Q: What does r²SCAN+rVV10 give for HfTiInC (P63mc)?
A: The volume of the conventional unit cell is 129.4 Å³ and the number of atoms in the cell is 8.